DFT results

## Cu2ZnGeSe2S2 (space group Pmn2_1, orthorhombic), Zn-site Cr (CrZn), at the chemical potential limit most favorable to the defect
r2SCAN with HSE06 band edges results
remark: further charges may be stable
E_form at the VBM (q = +2): 1.17 eV
E_form at the VBM (q = +1): 0.57 eV
E_form at the VBM (q = 0): 1.17 eV
E_form at the VBM (q = -1): 2.42 eV
E_form at the VBM (q = -2): 4.53 eV

## kesterite Ag2ZnSnTe4, Sn antisite on the Zn site (SnZn), at the chemical potential limit most favorable to the defect
r2SCAN+rVV10 with HSE06 band edges results
remark: further charges may be stable
E_form at the VBM (q = +2): 0.39 eV
E_form at the VBM (q = +1): 0.74 eV
E_form at the VBM (q = 0): 1.26 eV

## chalcopyrite silver aluminum telluride, Te-site F (FTe), at the chemical potential limit most favorable to the defect
r2SCAN+rVV10 with HSE06 band edges results
E_form at the VBM (q = +1): 1.49 eV
E_form at the VBM (q = 0): 2.95 eV
E_form at the VBM (q = -1): 3.40 eV
E_form at the VBM (q = -2): 5.73 eV
E_form at the VBM (q = -3): 8.41 eV

## GaNbO4 (gallium niobate) (space group C2/m, monoclinic), Ga-site Mg (MgGa), at the chemical potential limit most favorable to the defect
r2SCAN with HSE06 band edges results
E_form at the VBM (q = +2): 0.81 eV
E_form at the VBM (q = 0): 2.42 eV
E_form at the VBM (q = -1): 3.29 eV

## Li2Pt(IO3)6 (space group P3), interstitial Pt, in equilibrium with the phases into which the crystal would decompose
r2SCAN with HSE06 band edges results
remark: further charges may be stable
E_form at the VBM (q = +2): 0.19 eV
E_form at the VBM (q = 0): 4.79 eV

## sulvanite-type Cu3TaS4 (space group P-43m), terbium-for-copper substitution, under the most favorable growth conditions for the defect
r2SCAN with HSE06 band edges results
E_form at the VBM (q = +2): 0.70 eV
E_form at the VBM (q = +1): 1.89 eV
E_form at the VBM (q = 0): 3.95 eV
E_form at the VBM (q = -1): 6.66 eV

## MgZnO2 (space group Pmc21), F on O's site, site 2a at 0 0.16 0.62, in the growth that favours it most
r2SCAN with HSE06 band edges results
remark: further charges may be stable
E_form at the VBM (q = +1): -2.21 eV
E_form at the VBM (q = 0): 1.56 eV

## ZnInAsTe (space group R3m, rhombohedral), Te vacancy defect (VTe), at the chemical potential limit most favorable to the defect
r2SCAN+rVV10 with HSE06 band edges results
remark: further charges may be stable
E_form at the VBM (q = +2): 0.89 eV
E_form at the VBM (q = +1): 1.61 eV
E_form at the VBM (q = 0): 2.07 eV

## MgAs2 (space group I4_122, tetragonal), As-site Ge (GeAs), at the chemical potential limit most favorable to the defect
r2SCAN with HSE06 band edges results
E_form at the VBM (q = +3): 1.34 eV
E_form at the VBM (q = +2): 1.32 eV
E_form at the VBM (q = +1): 1.07 eV
E_form at the VBM (q = 0): 1.47 eV
E_form at the VBM (q = -1): 2.09 eV

## CuPdSbS3 (space group P2_12_12_1, orthorhombic), S-site F (FS), under growth conditions most conducive to the defect, on the 4a site at (0.22, 0.13, 0.91)
r2SCAN with HSE06 band edges results
remark: further charges may be stable
E_form at the VBM (q = +1): 0.52 eV
E_form at the VBM (q = 0): 1.43 eV
E_form at the VBM (q = -1): 2.29 eV

## ordered Mg0.75Zn0.25O (space group Cm, monoclinic), O vacancy defect (VO), under growth conditions most conducive to the defect, on the 2a site at (0.3, 0, 0.3)
r2SCAN with HSE06 band edges results
remark: further charges may be stable
E_form at the VBM (q = +2): -2.65 eV
E_form at the VBM (q = +1): -0.44 eV
E_form at the VBM (q = 0): 1.87 eV

## AgGaSiSe4 (space group I-4, tetragonal), Ga antisite on the Ag site (GaAg), at the chemical potential limit most favorable to the defect
r2SCAN+rVV10 with HSE06 band edges results
remark: further charges may be stable
E_form at the VBM (q = +2): -1.05 eV
E_form at the VBM (q = +1): 0.24 eV
E_form at the VBM (q = 0): 1.69 eV

## Cd2Sn2AsP3 (space group C2, monoclinic), Sn-site vanadium, at the chemical potential limit most favorable to the defect
r2SCAN+rVV10 with HSE06 band edges results
E_form at the VBM (q = +1): 1.41 eV
E_form at the VBM (q = 0): 1.54 eV
E_form at the VBM (q = -1): 2.21 eV
E_form at the VBM (q = -2): 4.01 eV

## LaBiO4 (space group C2/c, monoclinic), La self-interstitial (La_i), equilibrated with the crystal's decomposition phases
r2SCAN with HSE06 band edges results
remark: further charges may be stable
E_form at the VBM (q = +3): -0.60 eV
E_form at the VBM (q = +1): 3.12 eV

## Zn3TeSe2 (space group Cc, monoclinic), Zn-site Al (AlZn), under growth conditions most conducive to the defect, on the 4a site at (0, 0.08, 0)
r2SCAN+rVV10 with HSE06 band edges results
E_form at the VBM (q = +1): -1.08 eV
E_form at the VBM (q = 0): 1.17 eV
E_form at the VBM (q = -1): 3.90 eV

## Ruddlesden–Popper Nd2Ti2O5S2, H in an interstitial position (H_i), at the chemical potential limit most favorable to the defect
r2SCAN with HSE06 band edges results
E_form at the VBM (q = 0): 1.86 eV
E_form at the VBM (q = -1): 3.98 eV